| Crystal | Space group | System | Theory | Remark | Result |
|---|---|---|---|---|---|
| NaPu5Cl12 | C2/m | - | r2SCAN+rVV10 | - | magnetization 0.72 T; spin polarization P at the Fermi energy 100 % |
| BaCuScS3 | Cmcm | Sc on Cu's site, in the growth that favours it most | r2SCAN with HSE06 band edges | further charges may be stable | ΔH<sub>f</sub> (E<sub>F</sub> = E<sub>VBM</sub> + E<sub>g</sub>/2) 1.23 eV |
| Ti2Fe2CoIrAl2 | P-4m2 | - | DFT (r2SCAN) | - | V<sub>zz</sub> at the Ti nucleus 1.38 ×10²¹ V/m²; EFG asymmetry (Ti) 0.88; modulus of the titanium nuclear quadrupole coupling e²Qq/h 8.27 MHz; Ti NQR frequency ν<sub>NQR</sub> (highest line) 1.63 MHz; V<sub>zz</sub> at the Co nucleus -0.35 ×10²¹ V/m²; EFG asymmetry (Co) 0.00 |
| m-lanthanum niobate | - | N<sub>O</sub> center, at (0.24, 0.47, 0.18), Wyckoff 8f | r2SCAN with HSE06 band edges | - | ZPL (e⁻ capture at q = 0) 3.41 eV; Franck–Condon shift for electron capture at charge 0 1.10 eV; mean phonon energy E<sub>ph</sub> for capture of an electron by the 0 charge state 56 meV; lower bound on the Huang–Rhys factor S for electron capture in charge state 0 19.6; classical electron capture barrier ΔE<sub>b</sub> (initial charge 0) 1.22 eV; peak emission energy E<sub>em</sub> for electron capture at charge 0 (if radiative) 2.31 eV |
| Ni<sub>8</sub>GeAs<sub>2</sub> | C2/m | - | DFT (r2SCAN) | - | arsenic 4s occupation number per atom 1.6; occupied As 4s band center relative to the Fermi level -12.86 eV; arsenic 4p occupation number per atom 3.8; occupied As 4p band center relative to the Fermi level -5.54 eV |
| TiYO<sub>2</sub>N | P2<sub>1</sub>2<sub>1</sub>2<sub>1</sub> | - | DFT (r2SCAN) | - | shear modulus 111 GPa; modulus of elasticity in tension 280 GPa |
| ZnGa2GeN4 | I-42m | Ni on Zn's site, in equilibrium with the phases into which the crystal would decompose | r2SCAN with HSE06 band edges | further charges may be stable | ΔH<sub>f</sub> (E<sub>F</sub> = E<sub>VBM</sub> + E<sub>g</sub>/2) 2.66 eV |
| Nb<sub>2</sub>AlC–6H-SiC (0001) interface | - | - | DFT (r2SCAN) | - | interfacial energy 0.51 J/m2 |
| A15 vanadium-gallium | - | ↑↓↑↓ spin stacking of (111) planes | DFT (LDA) | doubtful | net magnetization 0.00 μ_B/atom |
| Ga<sub>6</sub>PdRhBa<sub>2</sub> | R-3m | - | DFT (r2SCAN) | - | bulk elastic modulus 74 GPa |
| Ni<sub>6</sub>NbGe | P-6m2 | - | DFT (r2SCAN) | - | modulus of the germanium nuclear quadrupole coupling e²Qq/h 4.50 MHz; Ge NQR frequency ν<sub>NQR</sub> (highest line) 0.749 MHz |
| CdK<sub>2</sub>Te<sub>2</sub> | Ibam | - | hybrid DFT (HSE06) | - | calculated minimum vertical gap between the valence and conduction bands 2.74 eV; calculated band gap in the presence of spin-orbit coupling 2.48 eV; calculated lowest direct energy gap with spin–orbit effects 2.48 eV |
| ytterbium(II) fluoride (YbF<sub>2</sub>) | P4<sub>2</sub>/mnm | - | DFT (r2SCAN) | - | ytterbium 5d occupation number per atom 0.6; occupied Yb 5d band center relative to the Fermi level -8.85 eV; ytterbium 4f occupation number per atom 13.9; occupied Yb 4f band center relative to the Fermi level -0.21 eV; fluorine 2p occupation number per atom 5.6; occupied F 2p band center relative to the Fermi level -8.53 eV |
| hexagonal lanthanum oxide | P-3m1 | Si<sub>La</sub>-Hf<sub>La</sub> pair | hybrid DFT (HSE06) | the host may rearrange around Hf_La–Si_La(+4) | spin magnetic moment in the +4 charge state 2 μB |
| beta-copper pyrovanadate | C2/c | XPS O 1s signal, reference: IrO2, in space group 136 | DFT (r2SCAN) | - | E<sub>B</sub> measured from E<sub>VBM</sub> 528.64 eV; core-level shift -1.36 eV; initial-state BE shift -2.35 eV; relaxation contribution to the binding energy shift 0.99 eV |
| La2SiO5 | P21/c | - | DFT (r2SCAN) | without LO-TO splitting | highest optical phonon frequency at Γ 962 cm⁻¹ |